* amorphous Ge37As26Ga6S31: r2SCAN+rVV10 (remark: a learned potential made the glass; its conductivities tend to be high) Cahill-Watson-Pohl minimum thermal conductivity at T = 300 K 0.50 W m⁻¹ K⁻¹, Cahill minimum lattice thermal conductivity κ_min at high temperature 0.52 W m⁻¹ K⁻¹, vL 3.59 km s⁻¹, shear sound velocity 2.05 km s⁻¹